compound & symmetry & case & functional & remark & result \\
\hline
Sn$_{2}$NbSiS$_{6}$ & R$\bar{3}$m, no. 166 & - & r²SCAN+rVV10 & the magnetic order is undecided & highest magnetic moment on any atom 0.20 Bohr magnetons; saturation magnetization 0.02 T; absolute DOS spin polarization at E$_{F}$ 21 %; energy by which FM order is favored over the best competing order 3 meV per magnetic atom \\
Mg$_{3}$BN$_{3}$ & P4/mmm, no. 123 & - & hybrid DFT (HSE06) & - & computed minimum direct band gap 1.582 eV \\
B2 NiMn & - & +2% uniaxial strain along [001], other dimensions held & PBEsol+DMFT & - & largest paramagnetic-state d-shell local moment at long times 3.571 Bohr magnetons; largest instantaneous d-electron local moment 3.716 Bohr magnetons \\
Ga2Al3As3Sb2 & Imm2 & (100) surface, 8.3 Å film & HLE17 & - & surface electron affinity (EA) 4.79 eV \\
La$_{7}$Mg$_{2}$N$_{8}$ & P6$_{3}$/mmc, no. 194 & - & DFT (r2SCAN) & - & volume 17.3 Å³ per atom \\
Ni$_{2}$GaAl & Fm$\bar{3}$m, no. 225 & - & DFT (PBEsol) & - & electronic DOS in a window of about ±0.2 eV centered on the Fermi energy 0.423 states/eV per atom; mean Fermi velocity ⟨v$_{F}$⟩ 7.166 10⁵ m/s; intraband plasma frequency ω$_{p}$ (isotropic average) 7.268 eV; product of resistivity and electron mean free path, averaged over directions 7.152 10⁻¹⁶ Ω m² \\
In$_{3}$SbS$_{6}$ & P2$_{1}$/m, no. 11 & - & r²SCAN+rVV10 & - & distance to the convex hull 32 meV atom⁻¹; cohesive energy (E$_{coh}$) 3.55 eV per atom; density ρ 4.76 g/cm3; heat of formation with spin-orbit effects included -0.629 eV per atom \\
NiAsTe & Pmn2$_{1}$, no. 31 & - & DFT (r2SCAN) & - & Ni quadrupolar coupling magnitude 8.69 MHz; highest pure quadrupole resonance frequency of nickel 4.35 MHz; V$_{zz}$ at the Te nucleus -18.4 ×10²¹ V/m²; electric field gradient asymmetry η at the tellurium nucleus 0.73 \\